Calculated properties

According to PET-MAD-S 1.6 (machine-learned potential), cubic Ca₃MgS₄ (#221) has an energy of mixing from CaS and MgS in the Fm-3m structure of 52.55 meV/atom.